formula & symmetry & theory & result & experimental value \\
\hline
BaAg2In & P63/mmc & r2SCAN & shear modulus 17.9 GPa; Young's modulus 46.7 GPa; Poisson ratio 0.30; density 6.72 g/cm³; hydrostatic bulk modulus 37.8 GPa; universal anisotropy index 0.84 & - \\
strontium zirconium nitride (SrZr$_2$N$_3$) & P-3m1 & r²SCAN+rVV10 & shear modulus 137 GPa; Young's modulus 332 GPa & - \\
Sr$_2$SiS$_4$ & P2$_1$/m & r2SCAN & shear modulus 18.4 GPa; Young's modulus 47.6 GPa; Poisson ratio 0.29; density 3.19 g/cm³; hydrostatic bulk modulus 37.6 GPa; universal anisotropy index 1.3 & density 3.18 g/cm³ (monoclinic, direct density measurement) \\
YCrGeO$_5$ & Pbam & r²SCAN+U & shear modulus 95.0 GPa; Young's modulus 243 GPa; Poisson ratio 0.28; density 5.52 g/cm³; hydrostatic bulk modulus 184 GPa; universal anisotropy index 0.29 & - \\
lutetium bismuth molybdenum oxide (Lu$_3$BiMo$_2$O$_{12}$) & P2/c & r²SCAN+U & shear modulus 75 GPa; Young's modulus 195 GPa & - \\
MgInBi intermetallic & F-43m & r²SCAN+rVV10 & shear modulus 10.4 GPa; Young's modulus 28.8 GPa; Poisson ratio 0.38; density 6.68 g/cm³; hydrostatic bulk modulus 40.9 GPa; universal anisotropy index 4.0 & - \\
manganese cobalt germanide (Mn$_4$Co$_3$Ge) & P-6m2 & r2SCAN & shear modulus 62 GPa; Young's modulus 152 GPa & - \\
lanthanum iridium tin antimonide (La$_2$Ir$_4$Sn$_3$Sb) & P-4m2 & r2SCAN & shear modulus 43.6 GPa; Young's modulus 118 GPa; Poisson ratio 0.36; density 11.5 g/cm³; hydrostatic bulk modulus 138 GPa; universal anisotropy index 0.04 & - \\
MoAgAsS & P6$_3$mc & r2SCAN & shear modulus 36 GPa; Young's modulus 97 GPa & - \\
D019 Mn$_3$Sn & - & r2SCAN & shear modulus 48 GPa; Young's modulus 120 GPa & - \\
Ca2Sc4As3O2 & I4/mmm & r2SCAN & shear modulus 53.2 GPa; Young's modulus 134 GPa; Poisson ratio 0.26; density 4.15 g/cm³; hydrostatic bulk modulus 89.5 GPa; universal anisotropy index 0.12 & - \\
stannite Ag$_2$CdGeSe$_4$ & - & r²SCAN+rVV10 & shear modulus 12 GPa; Young's modulus 34 GPa & - \\
barium calcium zinc oxide (BaCa$_2$ZnO$_4$) & Cmcm & r2SCAN & shear modulus 57.7 GPa; Young's modulus 146 GPa; Poisson ratio 0.27; density 4.84 g/cm³; hydrostatic bulk modulus 104 GPa; universal anisotropy index 0.22 & - \\
Sc2Te3 & P-1 & r²SCAN+rVV10 & shear modulus 28.5 GPa; Young's modulus 69.9 GPa; Poisson ratio 0.22; density 5.27 g/cm³; hydrostatic bulk modulus 42.3 GPa; universal anisotropy index 0.04 & Sc2Te3 (hexagonal): density 5.29 g/cm³ (298 K) \\
copper palladium sulfide (CuPd$_2$S$_4$) & Fd-3m & r2SCAN & shear modulus 30.8 GPa; Young's modulus 84.1 GPa; Poisson ratio 0.37; density 5.47 g/cm³; hydrostatic bulk modulus 104 GPa; universal anisotropy index 0.30 & - \\
C$_8$H$_{12}$N$_2$O$_2$ & P2$_1$/c & r²SCAN+rVV10 & shear modulus 6.4 GPa; Young's modulus 16.6 GPa; Poisson ratio 0.31; density 1.45 g/cm³; hydrostatic bulk modulus 13.4 GPa; universal anisotropy index 3.9 & - \\
GeO$_2$N & P2/m & r²SCAN+rVV10 & shear modulus 22.8 GPa; Young's modulus 57.6 GPa; Poisson ratio 0.26; density 3.83 g/cm³; hydrostatic bulk modulus 22.3 GPa; universal anisotropy index 17 & - \\
zinc beryllium sulfide (Zn$_4$BeS$_5$) & I-4m2 & r2SCAN & shear modulus 40.1 GPa; Young's modulus 103 GPa; Poisson ratio 0.29; density 3.87 g/cm³; hydrostatic bulk modulus 82.0 GPa; universal anisotropy index 0.68 & - \\
Rb2Se3 & Cmc21 & r²SCAN+rVV10 & shear modulus 10.0 GPa; Young's modulus 25.3 GPa; Poisson ratio 0.26; density 4.10 g/cm³; hydrostatic bulk modulus 17.4 GPa; universal anisotropy index 0.22 & - \\
TiRh$_7$ intermetallic & Fm-3m & r2SCAN & shear modulus 153 GPa; Young's modulus 385 GPa; Poisson ratio 0.26; density 11.5 g/cm³; hydrostatic bulk modulus 268 GPa; universal anisotropy index 0.40 & - \\
Mg16S15Br & I-43m & PBEsol & shear modulus 16 GPa; Young's modulus 42 GPa & - \\
ordered Ta$_{1.5}$Nb$_{0.5}$S$_3$ & P6$_3$22 & r2SCAN & shear modulus 77.0 GPa; Young's modulus 187 GPa; Poisson ratio 0.21; density 7.47 g/cm³; hydrostatic bulk modulus 109 GPa; universal anisotropy index 0.03 & - \\
Ta$_2$CrMn$_3$ intermetallic & R-3m & r2SCAN & shear modulus 120 GPa; Young's modulus 289 GPa; Poisson ratio 0.20; density 11.6 g/cm³; hydrostatic bulk modulus 162 GPa; universal anisotropy index 0.09 & - \\
Y$_3$Sc intermetallic & Imm2 & r2SCAN & shear modulus 28.6 GPa; Young's modulus 70.3 GPa; Poisson ratio 0.23; density 4.11 g/cm³; hydrostatic bulk modulus 43.1 GPa; universal anisotropy index 0.07 & - \\